DFT results

[AM05] WNbSi2 (P4mm): conventional cell volume (Z = 1) = 57.92 Å³, volume per atom = 14.48 Å³
[r2SCAN] Sc3Mg2Zr3 (Immm): conventional cell volume (Z = 2) = 376.2 Å³, volume per atom = 23.51 Å³
[r2SCAN+rVV10] B2 ScAl (Pm-3m): conventional cell volume = 38.13 Å³, number of formula units Z = 1
[HSE06] CdZn3O4 (P-4m2): conventional cell volume = 103.3 Å³, number of formula units Z = 1
[SCAN+rVV10] Y2PdZnO6 (R-3): conventional cell volume (hexagonal axes) = 343.7 Å³, number of atoms in the cell = 30
[SevenNet-l3i5+D3(BJ) (machine-learned potential)] NaInSnO4 (I-4): conventional cell volume = 255.3 Å³, number of atoms in the cell = 14
[r2SCAN] Rb2PtH6 (Fm-3m): conventional cell volume (Z = 4) = 615.2 Å³
[rVV10] FeCo4Ni (P6/mmm): conventional cell volume (6 atoms) = 68.15 Å³, volume per atom = 11.36 Å³
[AM05] PbSnSe2 (R-3m): conventional cell volume (hexagonal axes, Z = 3) = 330.4 Å³
[r2SCAN] Ta3Al3C (Fd-3m): conventional cell volume = 1616 Å³, number of formula units Z = 16
[mBEEF] rhombohedral Al4C3 (R-3m): conventional cell volume (hexagonal axes) = 237.5 Å³, number of formula units Z = 3
[SevenNet-l3i5 (machine-learned potential)] SrCaCl2Br2 (P-1): conventional cell volume = 381.9 Å³, number of formula units Z = 2